First-principles data

With r2SCAN, harmonic, we obtain for RaCa2O3 (No. 164) an upper edge divided by lower edge of the lowest-frequency gap in the r2SCAN phonon spectrum (set to 1 without a gap) of 1, a zero-point energy (r2SCAN) of 42.4 meV/atom and a r2SCAN phonon entropy Sph(298 K) of 165.6 J/(mol K).

Calculations on yttrium scandate (YScO3) (No. 62) with r2SCAN, harmonic yield an upper edge divided by lower edge of the lowest-frequency gap in the r2SCAN phonon spectrum (set to 1 without a gap) of 1.05, a zero-point energy (r2SCAN) of 63.1 meV/atom and a r2SCAN phonon entropy Sph(298 K) of 95.5 J/(mol K).

With r2SCAN, harmonic, we obtain for lithium metaborate (LiBO2) (No. 122) an upper edge divided by lower edge of the lowest-frequency gap in the r2SCAN phonon spectrum (set to 1 without a gap) of 1, a zero-point energy (r2SCAN) of 114.0 meV/atom and a r2SCAN phonon entropy Sph(298 K) of 34.8 J/(mol K). In experiments on LiBO2 (P21/c), the standard entropy is 51.5 J/(mol K) (298.15 K).

With r2SCAN, harmonic, we obtain for V2Mn3Al (P-3m1) an upper edge divided by lower edge of the lowest-frequency gap in the r2SCAN phonon spectrum (set to 1 without a gap) of 1.19, a zero-point energy (r2SCAN) of 41.8 meV/atom and a r2SCAN phonon entropy Sph(298 K) of 152.4 J/(mol K).

With r2SCAN, harmonic, we obtain for UCo2Si2 (No. 139) an upper edge divided by lower edge of the lowest-frequency gap in the r2SCAN phonon spectrum (set to 1 without a gap) of 1.1, a zero-point energy (r2SCAN) of 44.5 meV/atom and a r2SCAN phonon entropy Sph(298 K) of 132.0 J/(mol K).

Calculations on GaSi2Sb (No. 122) (element: Si) with r2SCAN+rVV10, harmonic yield an upper edge divided by lower edge of the lowest-frequency gap in the r2SCAN phonon spectrum (set to 1 without a gap) of 1.52, a zero-point energy (r2SCAN) of 42.5 meV/atom, a r2SCAN phonon entropy Sph(298 K) of 114.8 J/(mol K), a mean vibration frequency of silicon atoms with the r²SCAN meta-GGA of 307 1/cm, a r²SCAN average force constant of silicon of 170 N/m and an RMS displacement of Si along one axis at 0 K (r2SCAN) of 0.0504 Å.

With r2SCAN, harmonic, we obtain for ZnTi2N3 (R3m) an upper edge divided by lower edge of the lowest-frequency gap in the r2SCAN phonon spectrum (set to 1 without a gap) of 1.09, a zero-point energy (r2SCAN) of 66.4 meV/atom and a r2SCAN phonon entropy Sph(298 K) of 114.0 J/(mol K).

Calculations on Ba4Ge3O10 (No. 15) with r2SCAN, harmonic yield an upper edge divided by lower edge of the lowest-frequency gap in the r2SCAN phonon spectrum (set to 1 without a gap) of 1.05, a zero-point energy (r2SCAN) of 58.6 meV/atom and a r2SCAN phonon entropy Sph(298 K) of 439 J/(mol K).